Calculated properties

| formula | space group | method | result |
|---|---|---|---|
| CNbTa | #156 | r²SCAN | unit cell volume (3 atoms) 41.89 Å³ |
| I$_2$OW | #59 | HSE06+D3 | unit-cell volume (Z = 6) 641.5 Å³ |
| LaPt$_4$Zn | #187 | r²SCAN | volume of the conventional unit cell 110.8 Å³; number of atoms in the cell 6 |
| Mo$_2$O$_5$Si | #155 | HSE | cell volume (hexagonal axes, 48 atoms) 585.1 Å³; volume per atom 12.19 Å³ |
| Cu$_4$GeHg$_2$S$_8$Si | #6 | r²SCAN | unit cell volume 312.9 Å³; number of atoms in the cell 16 |
| NbO$_{10}$Ta$_3$ | #6 | GGA-PBEsol | unit-cell volume 193.6 Å³; number of formula units Z 1 |
| La$_4$O$_7$Pd | #12 | SevenNet-0 (machine-learned potential) | volume of the unit cell (24 atoms) 377.8 Å³ |
| SrPbTi2O6 | I4mm | GGA-PBE | unit cell volume (Z = 2) 257.2 Å³ |
| Ca$_2$O$_6$PtTi | #87 | MACE-MPA-0 (machine-learned potential) | unit cell volume (Z = 2) 236.1 Å³ |
| Ca4C3 | P2/m | r²SCAN | volume of the conventional unit cell (Z = 3) 458.6 Å³ |
| In$_3$PTe$_4$Zn | #1 | GGA-PBEsol | cell volume V 278.4 Å³; number of atoms in the cell 9; volume per atom 30.94 Å³ |
| cubic CdCl$_3$Cs | #221 | TPSS | unit cell volume 149.9 Å³; number of formula units Z 1 |
| AuCu$_3$In$_2$Ir$_2$Sc$_8$ | #6 | r²SCAN | conventional cell volume (16 atoms) 296.6 Å³ |
| Cu$_3$Rb$_2$S$_8$V$_2$ | #5 | r²SCAN | unit cell volume (30 atoms) 730.2 Å³ |
| Na3LiTa4O12 | R32 | r²SCAN | cell volume V (hexagonal axes, 60 atoms) 693.5 Å³; volume per atom 11.56 Å³ |
| zinc-blende GeSi | - | LDA | unit cell volume 167.5 Å³; number of formula units Z 4 |